[DFT (r2SCAN)] tetragonal Pd6AuAl (space group P4/mmm, #123): calculated band gap = 0.00 eV
[hybrid DFT (HSE06)] monoclinic RbH2PO3Se (space group Cm, #8): calculated band gap = 5.11 eV
[hybrid DFT (HSE06)] TiFe4Sn (space group F-43m): calculated band gap = 0.00 eV
[OFR2] tetragonal Au2CdGeTe4 (space group I-42m, #121), constrained to the Au2CdSiTe4 lattice: calculated band gap = 0.00 eV
[hybrid DFT (HSE06)] tetragonal LiAlSnSiN4 (space group I-4, #82): calculated band gap = 3.73 eV
[DD-PBE0] cubic ZrAuGa (space group F-43m, #216): calculated band gap = 0.79 eV
[EV93] orthorhombic La2Rh2PdSn3 (space group Amm2, #38): calculated band gap = 0.00 eV
[hybrid DFT (HSE06)] cubic Mg6GeO8 (space group Fm-3m, #225): calculated band gap = 6.23 eV
[r2SCAN+rVV10] trigonal Cs3Ag2CaCl9 (space group P-3m1, #164): calculated band gap = 0.00 eV
[hybrid DFT (HSE06)] BaPdAs, (11-20) thin film, thickness ~9 Å, Co replacing the outermost Pd atoms: calculated band gap = 0.00 eV
[DFT (r2SCAN)] orthorhombic Ba2Pd (space group Pnnm, #58): calculated band gap = 0.00 eV
[LC-ωPBE] trigonal KScS2 (space group P-3m1, #164): calculated band gap = 7.83 eV
[DD-r2SCANH with spin-orbit coupling] PbBrCl (space group Pnma): calculated band gap = 4.26 eV
[r2SCAN+rVV10] senarmontite (diantimony trioxide): calculated band gap = 3.40 eV; vs experiment: band gap = 4.2 eV (senarmontite)
[HISS] monoclinic La3FeAu (space group C2/m, #12): calculated band gap = 0.00 eV
[hybrid DFT (HSE06)] Al4Ge3O12 (space group I222): calculated band gap = 5.26 eV